Calculated properties

Crystal	Space group	Functional	Result
BaAuIn₆	P4/mmm	r²SCAN	reflectance (450 nm) 65 %; reflectance (550 nm) 63 %; reflectance (633 nm) 60 %; reflectance (650 nm) 59 %
SrPd₂F₈	C2/m	r²SCAN	mean Bader basin volume (Sr) 17.8 Å³; mean Bader basin volume (Pd) 12.5 Å³; mean Bader basin volume (F) 15.4 Å³
C₁₀H₁₂CoN₂O₈S₂	C2/c	r2SCAN+rVV10	mean Bader charge (N) -1.32 e; mean Bader charge (H) 0.29 e; mean Bader charge (Co) 1.44 e; mean Bader charge (C) 0.18 e; mean Bader charge (O) -1.37 e; mean Bader charge (S) 3.41 e
Ag₃CuBr₆	P2₁/c	HSE	sizes of the largest moments within atomic spheres (Cu) 0.56 μB